Calculated properties

[PBEsol+DMFT] BFe6Hf2 [Fm-3m, no. 225]: electronic specific-heat coefficient γ = 116.64 mJ/(mol K²)
[PBEsol+DMFT] HfTi2AlB [P4/mmm]: electronic specific-heat coefficient γ = 7.945 mJ/(mol K²)
[PBEsol+DMFT] Pt4Si4TiZr2 [Immm, no. 71], uniaxial strain ε = -1.2% along [010]: electronic specific-heat coefficient γ = 7.40 mJ/(mol K²)
[PBEsol+DMFT] NV6Zn2 [P4/mmm, no. 123]: electronic specific-heat coefficient γ = 27.162 mJ/(mol K²)
[PBEsol+DMFT] CoPd2Ni5 [Immm], (001) surface, 7.5 Å film: electronic specific-heat coefficient γ = 193.44 mJ/(mol K²)
[PBEsol+DMFT] TiYZr [P3m1, no. 156], keeping the YScZr lattice: electronic specific-heat coefficient γ = 15.639 mJ/(mol K²)
[PBEsol+DMFT] Fe4Ga2TaV [I4/mmm, no. 139]: electronic specific-heat coefficient γ = 6.240 mJ/(mol K²)
[PBEsol+DMFT] PrRuSi [P4/nmm]: electronic specific-heat coefficient γ = 5.598 mJ/(mol K²)
[PBEsol+DMFT] VSiGe [P3212]: electronic specific-heat coefficient γ = 7.014 mJ/(mol K²)
[PBEsol+DMFT] Ni10SbSn [C2/m, no. 12]: electronic specific-heat coefficient γ = 56.39 mJ/(mol K²)
[PBEsol+DMFT] LaCoSb2 [P4/nmm], (100) surface, 6.5 Å film: electronic specific-heat coefficient γ = 17.856 mJ/(mol K²)
[PBEsol+DMFT] Al3CoPd2 [P4/mmm, no. 123]: electronic specific-heat coefficient γ = 14.178 mJ/(mol K²)
[PBEsol+DMFT] rock-salt NTi, -2.4% (111) biaxial strain: electronic specific-heat coefficient γ = 2.192 mJ/(mol K²) [lab value: unstrained NTi (B1, Fm-3m): Sommerfeld coefficient 3.3 mJ/(mol K²) (low-temperature specific heat)]
[PBEsol+DMFT] BaIr2Ti2 [I4/mmm, no. 139]: electronic specific-heat coefficient γ = 13.020 mJ/(mol K²)
[PBEsol+DMFT] Ni5SbTi [P4/mmm, no. 123]: electronic specific-heat coefficient γ = 10.038 mJ/(mol K²)
[PBEsol+DMFT] rhombohedral perovskite CuLaO3, -0.5% (10-10) biaxial strain: electronic specific-heat coefficient γ = 3.640 mJ/(mol K²)